Zn2MnNpO6 (R-3) by r2SCAN+U => valence-band hole effective mass within the ab plane 1.6 m_0, mh* (∥ c) 0.93 m_0
Ba2AgIn3Sn4 (P-4m2) by r2SCAN => interband imaginary permittivity ε″ at 3 eV 16, interband imaginary permittivity ε″ at 5 eV 4.7